Calculated properties

Within DFT-r2SCAN, monoclinic Au2 Ca5 in C2/c (non-spin-polarized) is found to have a theoretical energy gap of 0.00 eV.